Computed values

r2SCAN with HSE06 band edges run on MgSiAsP (I2_12_12_1), carbon replacing phosphorus, defect formation energy minimized over growth conditions finished: formation energy for EF in the middle of the band gap = 2.29 eV
r2SCAN with HSE06 band edges run on YP5 (P21/m), O on P's site, site 4f at 0.29 0.53 0.4, in the growth that favours it most finished: formation energy for EF in the middle of the band gap = 2.33 eV
r2SCAN+rVV10 with HSE06 band edges run on W2MoSe2S4 (P-6m2), Nb on Mo's site, in the growth that favours it most finished: formation energy for EF in the middle of the band gap = 0.22 eV
r2SCAN with HSE06 band edges run on CaAlTaO5 (C2/c), O vacancy, site 8f at 0.19 0.44 0.91, in the growth that favours it most finished: formation energy for EF in the middle of the band gap = -0.68 eV
r2SCAN with HSE06 band edges run on Ca3WO6 (P2_1/c), oxygen self-interstitial, defect formation energy minimized over growth conditions (remark: further charges may be stable) finished: formation energy for EF in the middle of the band gap = 2.03 eV
r2SCAN with HSE06 band edges run on α-LaB3O6, oxygen self-interstitial, defect formation energy minimized over growth conditions (remark: further charges may be stable) finished: formation energy for EF in the middle of the band gap = -0.46 eV
r2SCAN with HSE06 band edges run on wurtzite ZnSe, missing selenium atom, defect formation energy minimized over growth conditions finished: formation energy for EF in the middle of the band gap = 2.04 eV
r2SCAN with HSE06 band edges run on Sr2CaTi3O9 (Pm), missing oxygen atom, 1b site (0.57, 0.5, 0.98), under growth conditions most favorable to the defect (remark: further charges may be stable) finished: formation energy for EF in the middle of the band gap = -3.03 eV
r2SCAN with HSE06 band edges run on rock salt CaO, lanthanum replacing calcium, defect formation energy minimized over growth conditions (remark: further charges may be stable) finished: formation energy for EF in the middle of the band gap = -1.06 eV
r2SCAN with HSE06 band edges run on CdPdF6 (R-3), O on F's site, in the growth that favours it most finished: formation energy for EF in the middle of the band gap = 2.30 eV
r2SCAN with HSE06 band edges run on Ba2PtZrO6 (Fm-3m), Zr on Pt's site, in the growth that favours it most finished: formation energy for EF in the middle of the band gap = -0.09 eV
r2SCAN with HSE06 band edges run on dolomite-type BaTi(BO3)2, beryllium replacing boron, defect formation energy minimized over growth conditions (remark: further charges may be stable; The perfect crystal gains by a distortion that a defect or a carrier set off in another calculation, so it is probably unstable at 0 K, and these numbers are for the undistorted form) finished: formation energy for EF in the middle of the band gap = 1.10 eV